DFT results

| Compound | Space group | Functional | Remark | Result |
|---|---|---|---|---|
| AgPuS2O8 | C2/m | r²SCAN | - | effective mass of electrons 15.00 m_0 |
| Cu2AgZn | P4/mmm | r²SCAN | doubtful | ħω_p,ab 8.944 eV; direction-averaged ρλ 7.830 10⁻¹⁶ Ω m²; ab-plane ρ × λ 7.407 10⁻¹⁶ Ω m² |